compound, space group, system, method, remark, result
TbErAg2Se4, "Cmm2, No. 35", Zr_Tb center, r2SCAN with HSE06 band edges, further charges may be stable, "ZPL position for hole capture by a center of charge 0 1.20 eV; Franck–Condon shift for hole capture at charge 0 0.25 eV; mean energy of the phonons coupled to hole capture by a centre of charge 0 21 meV; lower limit on the Huang–Rhys factor for hole capture by a center of charge 0 12.0; ΔEb (classical, nonradiative hole capture, q = 0) 0.92 eV; PL peak position for radiative hole capture by the 0 charge state 0.95 eV"
SrRhPdP2, "I-4m2, No. 119", -, r²SCAN, -, reflectance dip wavelength 450 nm; reflectance at the dip 39 %
PbCdO3, "Pnma, No. 62", -, r²SCAN, -, E_above_hull 26 meV per atom; atomisation energy per atom 3.58 eV per atom; density 9.13 g/cm³; formation energy per atom including spin-orbit coupling -1.045 eV per atom
Ni2Pt9Zn, "P4/mmm, No. 123", -, r²SCAN, -, 3d orbital population per Ni atom (occupied states) 8.7; Ni 3d-band center vs. EF (occupied states) -1.94 eV; 5d orbital population per Pt atom (occupied states) 9.0; Pt 5d-band center vs. EF (occupied states) -3.56 eV; 3d orbital population per Zn atom (occupied states) 10; Zn 3d-band center vs. EF (occupied states) -7.23 eV
Sr2Co2O5, "P4/mmm, No. 123", -, r2SCAN+U, -, DOS effective mass md* of the conduction band 0.75 m0; NC (300 K) 1.6e+19 per cm³; energy separation to the next conduction band of the same spin 0.20 eV; hole effective mass 4.3 m0; density of states effective mass of holes 4.1 m0; 300 K effective density of valence-band states NV 2.1e+20 per cm³
Sr6Al7O16F, "I-42d, No. 122", V_F center, r2SCAN with HSE06 band edges, further charges may be stable, trap level Et − Ev (+/0) 5.17 eV; trap depth Ec − Et (+/0) 0.09 eV
Ag2SiSeTe2, Cmc21, "+1.6% biaxial strain in the (100) plane, other dimensions held", optB88-vdW, doubtful: the gap is so narrow that the bands may be crossed or inverted, theoretical minimum direct band gap 0.541 eV
cubic perovskite AgNiF3, -, -, r2SCAN+U, -, separation of the two highest valence bands in the VBM spin channel 0.00 eV
BaWF6, "Fm-3m, No. 225", "ε = +2% along [001], all other strain components zero", PBEsol, -, frequency of the lowest Γ-point optical mode (negative values denote imaginary frequencies) 35.89 cm⁻¹
Cs5InPb8, "R-3m, No. 166", -, r²SCAN, -, E_above_hull 0.0 meV per atom; atomisation energy per atom 2.37 eV per atom; density 6.44 g/cm³; formation energy per atom including spin-orbit coupling -0.380 eV per atom
SrCaAu2Zn2, P-3m1, "(11-20) surface, 11.3 Å film", HSE12s, -, electronic density of states near the Fermi level (within about 0.2 eV) 0.479 states/eV per atom
PuNTe, P4/nmm, +1% biaxial strain in the (001) plane, r²SCAN, -, net spin moment 1.15 μ_B/atom
Ta3MnAl2C, "Fd-3m, No. 227", -, r²SCAN, -, saturation magnetization 0.26 T; degree of spin polarisation at the Fermi energy 33 %
AlTaS4, "P2/m, No. 10", -, r2SCAN+rVV10, -, C11 138 GPa; C12 33.1 GPa; C13 9.3 GPa; C22 169 GPa; C23 9.8 GPa; C33 36.4 GPa
Mg5Ru4In, "P4/mmm, No. 123", -, PBEsol, -, second-order elastic constant C33 101.8 GPa; second-order elastic constant C44 65.21 GPa; Hill-averaged Poisson ratio 0.304
Ba3Ga2Si4, "C2/m, No. 12", -, r²SCAN, -, 5p orbital population per Ba atom (occupied states) 6.0; Ba 5p-band center vs. EF (occupied states) -13.79 eV; 4s orbital population per Ga atom (occupied states) 1.1; Ga 4s-band center vs. EF (occupied states) -7.48 eV; 4p orbital population per Ga atom (occupied states) 2.7; Ga 4p-band center vs. EF (occupied states) -3.30 eV
CsDyMo2O8, "P2/c, No. 13", -, r²SCAN, 4f levels left out, E_above_hull 0.0 meV per atom; density 5.28 g/cm³
inverse Heusler Fe2CoGa, -, -, OFR2, -, Fe spin moment 2.57 Bohr magnetons; Co spin moment 1.18 Bohr magnetons
Zr5B6 (010), "Cmmm, No. 65", -, "BEEF-vdW, on RPBE's structures", -, CO adsorption energy (BEEF-vdW) -3.20 eV
Ca3Pt2In3 (10-10), "P-62m, No. 189", 19.1 Å slab, r²SCAN, -, mean NN distance 2.845 Å; vertical distance between the film's topmost and bottommost nuclei 18.08 Å; shortest interatomic distance 2.698 Å
Ni2PtCu3, "R-3m, No. 166", -, r²SCAN, -, saturation magnetization 0.20 T; degree of spin polarisation at the Fermi energy -53 %
BaRhSeO6, "P312, No. 149", -, MACE-MPA-0 (machine-learned potential), -, frequency of the lowest Γ-point optical mode (negative values denote imaginary frequencies) 81.60 cm⁻¹
K4LiPu3O8, "C2/m, No. 12", -, r2SCAN+U, -, DOS at the Fermi level 0.21 per eV per atom
Y3ScSi3, Pmc21, -, r²SCAN, the magnetic order is undecided, maximum atomic magnetic moment μ_max 0.30 Bohr magnetons; saturation magnetization 0.10 T; unsigned degree of spin polarisation at EF 29 %
Ag6InCl12, "R-3, No. 148", -, r2SCAN+rVV10, -, N_4d(EF) of Ag in states/(eV·Ag atom) 0.38; N_5s(EF) of In in states/(eV·In atom) 0.002; N_5p(EF) of In in states/(eV·In atom) 0.003; N_3p(EF) of Cl in states/(eV·Cl atom) 0.27
Li2MgCoN2, "R3m, No. 160", -, PBEsol+SOC, not the ground state, net spin moment 0.42 μ_B/atom
SnO glass (atomic ratio Sn:O = 33.3:66.7), -, Mo_Sn center, HSE06, this method failed its lab check; a learned potential made the glass; often metastable, SD of the (+1/0) level above EV over sites 0.32 eV
half-Heusler TaRuSb, -, -, r²SCAN, -, minimum Ru–Sb interatomic distance 2.66 Å; minimum Ta–Ru interatomic distance 2.66 Å
Y6NiSi2S14, "P3, No. 143", T = 600 K, r²SCAN, -, phonon thermal conductivity 1.0 W/(m·K); lattice thermal conductivity without isotope scattering 1.0 W/(m·K); lattice thermal conductivity at a grain size of 100 nm 0.90 W/(m·K); lattice thermal diffusivity 0.53 mm²/s; isochoric volumetric heat capacity 1.95 MJ/(m³ K); anharmonic phonon line width in % of frequency (heat-capacity-weighted average) 4.4
Ca2MgIn6, "P6/mmm, No. 191", -, r²SCAN, -, formation energy -0.34 eV per atom
Ag2MnAuCl6, "P1, No. 1", -, r2SCAN+U+rVV10, -, saturation magnetization 0.20 T; degree of spin polarisation at the Fermi energy 47 %
Ca5MoN5, "Pbcm, No. 57", -, r²SCAN, -, average volume of calcium atoms by Bader partitioning 13.5 Å³; average volume of molybdenum atoms by Bader partitioning 12.4 Å³; average volume of nitrogen atoms by Bader partitioning 18.1 Å³